Computed values

hexagonal HfRuP (P-62m); r2SCAN (remark: without LO-TO splitting); highest zone-center phonon 363 cm⁻¹
Ba2Y2Ge4O13 (C2/c); r2SCAN; distance to the next valence band 0.00 eV
monoclinic HgVBr2 (P2/c); r²SCAN+U+rVV10; field gradient Vzz (V) -0.126 ×10²¹ V/m²; field gradient's asymmetry (V) 0.81; quadrupole coupling size (V) 0.158 MHz; highest NQR line (V) 0.031 MHz; field gradient Vzz (Br) -0.85 ×10²¹ V/m²; field gradient's asymmetry (Br) 0.96
trigonal Lu2SnCl2 (P-3m1); HSE06; calculated band gap 0.00 eV
rhombohedral RbTl2VCl6 (R-3); HSE06; calculated least direct gap 2.89 eV; calculated band gap with spin-orbit coupling 2.80 eV
trigonal Li2LaScHg2Sb4 (P-3m1), temperature: 300, bands: hse06; Boltzmann transport with scattering in proportion to the density of states (r²SCAN's bands fitted to HSE06's, with spin-orbit coupling); Seebeck coefficient without doping at 300 K, with scattering in proportion to the density of states 86 μV/K
tetragonal La2TaRh3As4 (P-4m2); r2SCAN; nearest neighbours (Rh–As) 2.46 Å; nearest neighbours (Ta–As) 2.60 Å; nearest neighbours (La–As) 3.21 Å
hexagonal TaSi2(11-21) surface; r2SCAN; work function 4.40 eV; vs expt.: TaSi2 (P6222): work function 4.71 eV (298 K)